{"compound": "Pb2FeVO6", "space_group": "I4mm", "method": "r²SCAN+U", "unit cell volume (20 atoms) [Å³]": 263.4}
{"compound": "In4Ga2P3As3", "space_group": "P3m1", "method": "hybrid DFT (HSE06)", "unit cell volume (Z = 1) [Å³]": 302.8, "volume per atom [Å³]": 25.24}
{"compound": "LaCoCuP2", "space_group": "I-4m2", "method": "DFT (r2SCAN)", "unit cell volume (Z = 2) [Å³]": 167.4}
{"compound": "AuGa4AlSb6", "space_group": "P3m1", "method": "DFT (r2SCAN)", "unit cell volume (12 atoms) [Å³]": 347.4}